Computed values

r²SCAN gives Mg3MoO6 (R3, rhombohedral) a density of 4.20 g/cm³, an energy above competing phases of 44 meV/atom and a cohesive energy of 5.42 eV/atom. r²SCAN+SOC predicts that Cu2CdSiSeTe3 (Cm) (-3% uniaxial strain along [100]) has an energy relative to the unstrained cell of 5.044 meV/atom and a uniaxial stress, positive in tension of -2.032 GPa.